PET-OMat-S (machine-learned potential) run on Ta₃Si [No. 221] finished: unit cell volume = 68.16 Å³, number of formula units Z = 1
SOGGA11 run on Bi4AsPSe3S [Cm] finished: volume of the conventional unit cell = 488.5 Å³, number of formula units Z = 2
optB86b-vdW run on Re₂Ga₃ [No. 139] finished: volume of the unit cell (10 atoms) = 145.7 Å³
vdW-DF run on PdSn₄ [No. 68] finished: unit cell volume = 546.8 Å³, number of atoms in the cell = 20, volume per atom = 27.34 Å³